According to SCAN, Tl2HfBr5I in I4mm (remark: doubtful: it includes the strain energy of another functional's geometry) has a formation enthalpy of -1.38 eV/atom. At the DFT (r2SCAN) level, AsLa8Sn5 in I-4 shows a zz component of the As electric-field-gradient tensor in its principal axis system of 7.05 ×10²¹ V/m², an electric field gradient asymmetry η at the arsenic nucleus of 0.00, an absolute value of eQV_zz/h at the arsenic nucleus of 53.0 MHz and a highest ν_NQR(As) of 26.5 MHz. According to r²SCAN with HSE06 band edges, the YH2/AlN(0001) interface (remark: this method failed its lab check) has an n-type Schottky barrier of 1.41 eV and a p-type Schottky barrier of 4.20 eV. At the DFT (r2SCAN) level, Ba2HfS4 in I4/mmm shows a volume per atom of 27.6 Å3/atom. According to r²SCAN+rVV10, MgCrO4·5H2O in P-1 has a K_0 of 37 GPa. At the r²SCAN+rVV10 level, the MgBr2/phosphorene vdW heterojunction shows an interfacial binding energy (E_b) of 12.3 meV Å⁻², a van der Waals gap of 3.58 angstrom and an interface dipole energy of -0.119 eV. According to DFT (r2SCAN), AsF4OTl in P2_1/c has a zz component of the O electric-field-gradient tensor in its principal axis system of -13.2 ×10²¹ V/m², an electric field gradient asymmetry η at the oxygen nucleus of 0.87, an absolute value of eQV_zz/h at the oxygen nucleus of 8.18 MHz and a highest ν_NQR(O) of 2.21 MHz. At the PBEsol+DMFT level, the (110) surface of ZrPdAg in I4mm (4.9 Å film) shows a maximum dynamically screened moment of a d shell in the paramagnetic state of 0.000 Bohr magnetons, a max. instantaneous d moment of 0.778 Bohr magnetons and a quasiparticle mass enhancement of 1.004. According to DFT (r2SCAN), ordered Hf1.5Zr0.5C in R-3m has a formation enthalpy of -0.73 eV/atom. At the DFT (r2SCAN) level, LaRhPdSnAs in P4/nmm shows a K_0 of 115 GPa. At the DFT (r2SCAN) level, AlAu3Ba2 in Pmm2 shows an elastic stiffness C44 of 13.1 GPa, an elastic stiffness C55 of 19.9 GPa and an elastic stiffness C66 of 18.3 GPa. According to PBE0, O6RbTe2Y in Pnma has a computed smallest valence-to-conduction band separation at the same k-point of 5.19 eV.